Simulation summary

According to r2SCAN+rVV10, with independent particles, La2H3O (Pn-3m) has a film extinction coefficient at 193 nm of 1.06 and a refractive index n of the film at 193 nm of 1.85.